Computed values

Task: estimate the PBEsol, with the gap widened to HSE06's result for Sn2CdBeP4 [I-4, #82].
Answer: electronic part of the relative permittivity after widening the bandgap to that of HSE06 10.1 and static dielectric constant ε0 with a scissor correction to the HSE06 gap 12.4

Task: estimate the PBEsol, with the gap widened to HSE06's result for Pb3Ba2O8 [C2/m, #12].
Answer: electronic part of the relative permittivity after widening the bandgap to that of HSE06 4.0 and static dielectric constant ε0 with a scissor correction to the HSE06 gap 12.3

Q: What does PBEsol, with the gap widened to HSE06's give for GaZn2AsS2 [Cmc2_1, #36] (carriers: electrons)?
A: The electronic part of the relative permittivity after widening the bandgap to that of HSE06 is 6.6 and the static dielectric constant ε0 with a scissor correction to the HSE06 gap is 9.7.

Task: estimate the PBEsol, with the gap widened to HSE06's result for In3AlP4 [P-43m].
Answer: electronic part of the relative permittivity after widening the bandgap to that of HSE06 8.6 and static dielectric constant ε0 with a scissor correction to the HSE06 gap 11.4